| Compound | Symmetry | Functional | Result |
|---|---|---|---|
| Sb3GaP4 | P3m1 | MACE-MPA-0 (machine-learned potential) | unit cell volume (Z = 1) 238.7 Å³; volume per atom 29.84 Å³ |
| intermetallic PtRh | P4/mmm | OFR2 | unit cell volume (2 atoms) 28.67 Å³; volume per atom 14.33 Å³ |
| PbMgSSe | Pmm2 | DFT (r2SCAN) | unit cell volume (Z = 1) 121.7 Å³; volume per atom 30.42 Å³ |
| Sm2ZnVO6 | P4/mmm | DFT-PBEsol | unit cell volume 113.5 Å³; number of atoms in the cell 10 |